Calculated properties

Q: What does r2SCAN give for Bi2ZnTiO6 in P4mm?
A: The Bi 6s PDOS per atom integrated over occupied states is 1.8, the occupied Bi 6s band center relative to the valence band maximum is -8.91 eV, the Bi 6p PDOS per atom integrated over occupied states is 1.3, the occupied Bi 6p band center relative to the valence band maximum is -4.06 eV, the Zn 3d PDOS per atom integrated over occupied states is 9.9 and the occupied Zn 3d band center relative to the valence band maximum is -4.67 eV.